Task: estimate the r²SCAN result for Pb2BiF7 (I4).
Answer: magnetic moment 0.00 μB per formula unit

Q: What does LAK give for FeNiP (P4/nmm, no. 129) (remark: doubtful; other calculations of this phase find no net moment)?
A: The magnetic moment is 1.31 μB per formula unit.

Task: estimate the r²SCAN result for Ba2Sr(O2)3 (C2/m, no. 12).
Answer: magnetic moment 0.00 μB per formula unit

Task: estimate the r2SCAN+rVV10 result for Cs3Cu5O4 (C2/m).
Answer: magnetic moment 0.00 μB per formula unit

Task: estimate the TPSS result for CoMn (Pm-3m, no. 221).
Answer: magnetic moment 4.05 μB per formula unit

Q: What does HSE12 give for TiCu2Al (P4/mmm, no. 123) (remark: another spin order may be lower)?
A: The magnetic moment is 1.06 μB per formula unit.

Q: What does TM give for SmAu2Ge2 (I4/mmm) (remark: other calculations of this phase find no net moment)?
A: The magnetic moment is 5.70 μB per formula unit.

Task: estimate the r2SCAN+U result for Na2Cu(SeO4)2 (P-1).
Answer: magnetic moment 1.00 μB per formula unit

Q: What does vdW-DF-cx give for tetragonal europium vanadate (I41/amd, no. 141)?
A: The magnetic moment is 6.0 μB per formula unit.

Q: What does r²SCAN give for LuTi2B6 (P6/mmm, no. 191)?
A: The magnetic moment is 0.00 μB per formula unit.

Task: estimate the r²SCAN result for MnFeSi4 (P4/mmm, no. 123).
Answer: magnetic moment 0.95 μB per formula unit

Q: What does r²SCAN give for RbLi2Au2 (I4/mmm, no. 139)?
A: The magnetic moment is 0.00 μB per formula unit.

Q: What does HSE give for Co4AgCu (Amm2, no. 38) (remark: another spin order may be lower)?
A: The magnetic moment is 7.95 μB per formula unit.

Q: What does r2SCAN+U give for CaNiO(AsO4) (P212121)?
A: The magnetic moment is 1.00 μB per formula unit.

Task: estimate the r²SCAN result for Mn5Al2 (R-3m, no. 166) (remark: another spin order may be lower).
Answer: magnetic moment 8.74 μB per formula unit

Task: estimate the r²SCAN result for Eu4Ir8As7 (P21/m, no. 11).
Answer: magnetic moment 0.00 μB per formula unit